{"formula": "wurtsalt ZnZrN2", "sg": "P3m1", "xc": "r2SCAN", "net spin moment [μ_B/atom]": 0.00}